Task: estimate the r2SCAN result for La2CrC2 [P42/mnm].
Answer: μ_0M_s 0.13 T and spin polarization at EF -1 %

Q: What does r2SCAN+U+rVV10 give for LiTiI4 [P2/m]?
A: The μ_0M_s is 0.059 T.

Task: estimate the r2SCAN+U result for Na2CaCuF6 [P21/c].
Answer: μ_0M_s 0.091 T

Q: What does r2SCAN give for Fe2Rh4GaAl [P4/mmm]?
A: The μ_0M_s is 0.97 T and the spin polarization at EF is -75 %.

Task: estimate the r2SCAN+rVV10 result for Na2CePaSe4 [P2/m].
Answer: μ_0M_s 0.16 T and spin polarization at EF 96 %

Task: estimate the r2SCAN result for Li4AlIrO6 [C2].
Answer: μ_0M_s 0.23 T and spin polarization at EF -100 %

Q: What does r2SCAN give for LaCo5 [Imma]?
A: The μ_0M_s is 1.02 T and the spin polarization at EF is -64 %.
As measured, LaCo5 (CaCu5 type, P6/mmm) has a saturation magnetisation of 0.91 T (298 K).

Q: What does r2SCAN+U give for K2Co3(SO4)3(OH)2·2H2O [Cmc21]?
A: The μ_0M_s is 0.11 T.

Q: What does r2SCAN give for Ag3MgF6 [P21/c]?
A: The μ_0M_s is 0.087 T.

Task: estimate the r2SCAN result for Ir2CoGa [Fm-3m].
Answer: μ_0M_s 0.57 T and spin polarization at EF -65 %

Q: What does r2SCAN+U give for KVHBP2O9 [P-1]?
A: The μ_0M_s is 0.14 T.

Task: estimate the r2SCAN result for NiCu2 [Cm].
Answer: μ_0M_s 0.072 T and spin polarization at EF -21 %

Task: estimate the r2SCAN+rVV10 result for C16H28Cl6MnN4 [P-1].
Answer: μ_0M_s 0.10 T

Q: What does r2SCAN give for Fe4Ge [I4/m]?
A: The μ_0M_s is 1.97 T and the spin polarization at EF is -34 %.

Q: What does r2SCAN give for LaCoNiP2 [I-4m2]?
A: The μ_0M_s is 0.25 T and the spin polarization at EF is 6 %.

Task: estimate the r2SCAN result for TaFeB [P-62m].
Answer: μ_0M_s 0.12 T and spin polarization at EF 28 %

Task: estimate the r2SCAN result for Cr2RuIr5 [Amm2].
Answer: μ_0M_s 0.16 T and spin polarization at EF 16 %

Q: What does r2SCAN+U give for CoTi3V2(PO4)6 [P1]?
A: The μ_0M_s is 0.24 T.

Task: estimate the r2SCAN result for MnTa3S6 [P6322].
Answer: μ_0M_s 0.28 T and spin polarization at EF 42 %

Task: estimate the r2SCAN+U result for Cs3NaPu2Br9 [P-3m1].
Answer: μ_0M_s 0.22 T and spin polarization at EF 100 %

Task: estimate the r2SCAN result for CoBe3 [I4/mmm].
Answer: μ_0M_s 0.35 T and spin polarization at EF 99 %

Task: estimate the r2SCAN result for Hf6MnSi2 [P-62m].
Answer: μ_0M_s 0.17 T and spin polarization at EF 35 %

Task: estimate the r2SCAN+rVV10 result for KAg2PuCl6 [R-3].
Answer: μ_0M_s 0.21 T

Q: What does r2SCAN+U+rVV10 give for K3Na3VI8 [R-3m]?
A: The μ_0M_s is 0.060 T.